DFT results

| Crystal | Space group | Method | Result |
|---|---|---|---|
| Pb2AlTaO6 | Fm-3m, No. 225 | PBEsol | unit cell volume 481.4 Å³; number of atoms in the cell 40 |
| NiIr11PtCdSn12Bi2 | R3m | r2SCAN | unit cell volume (hexagonal axes) 1702 Å³; number of formula units Z 3 |
| Mn2FeO3 | P-3m1, No. 164 | PBEsol | unit cell volume 59.64 Å³; number of atoms in the cell 6 |
| Sc3InN4 | C2/m, No. 12 | PBEsol | unit cell volume 183.8 Å³; number of atoms in the cell 16; volume per atom 11.49 Å³ |
| InAl2PAs2 | Immm, No. 71 | PET-OMat-S (machine-learned potential) | unit cell volume 233.4 Å³; number of atoms in the cell 12 |
| TaNbC2 | P-6m2 | WC | unit cell volume 90.84 Å³; number of formula units Z 2 |
| Rb2SnOSe2 | C2/m, No. 12 | r²SCAN+rVV10 | unit cell volume 762.7 Å³; number of atoms in the cell 24; volume per atom 31.78 Å³ |
| PbMoO5 | Amm2, No. 38 | PBE | unit cell volume 226.0 Å³; number of formula units Z 2 |
| MnNi12Ag3 | P4/mmm | PBEsol | unit cell volume (Z = 1) 186.1 Å³ |
| In2Ga2N3As | Pmm2 | HSE06 | unit cell volume (8 atoms) 126.6 Å³ |
| Sr2ZrNbO6 | P4/mmm | PBEsol | unit cell volume 135.5 Å³; number of formula units Z 1 |
| MnFeSn4 | I422, No. 97 | r2SCAN | unit cell volume (Z = 2) 240.0 Å³; volume per atom 20.00 Å³ |
| LaAgO2 | P-6m2, No. 187 | PBE | unit cell volume 73.64 Å³; number of atoms in the cell 4 |
| KAuSe | Cmcm, No. 63 | r2SCAN | unit cell volume 360.1 Å³; number of atoms in the cell 12; volume per atom 30.01 Å³ |
| Zn12GaAl3Sb8Te10 | P1, No. 1 | r2SCAN | unit cell volume (34 atoms) 1007 Å³ |
| SrZnPF | P4/nmm, No. 129 | HSE06 | unit cell volume (Z = 2) 147.0 Å³ |